Crystal  Symmetry  Functional  Remark  Magnetic moment [μB/formula unit]
cubic CrReO4  No. 215  AM05  another spin order may be lower  4.81